Computed values

Formula	Symmetry	Functional	Result
monoclinic YBiO₄	P2/c	r2SCAN	unit cell volume (12 atoms) 157.9 Å³
tetragonal ZrMo₄	I4/m	MACE-MPA-0 (machine-learned potential)	cell volume (Z = 2) 167.2 Å³
monoclinic AlTaSeS₃	C2/m	r²SCAN+D3(BJ)	conventional cell volume 502.4 Å³; number of formula units Z 4; volume per atom 20.93 Å³
Hf2Mn3Ga	R-3m	mBEEF	unit cell volume (hexagonal axes, Z = 3) 252.3 Å³; volume per atom 14.02 Å³
AlIn2N3	Cmc21	PBEsol	unit cell volume (24 atoms) 325.2 Å³
Hf4CN3	Cmmm	PET-MAD-S 1.6 (machine-learned potential)	unit cell volume 189.8 Å³; number of formula units Z 2
tetragonal Cu₂MgSnTe₄	I4̄2m	optB86b-vdW	volume of the conventional unit cell 482.4 Å³; number of formula units Z 2
rhombohedral Sr₂CuZn	R3m	HISS	unit-cell volume (hexagonal axes, Z = 3) 409.6 Å³; volume per atom 34.14 Å³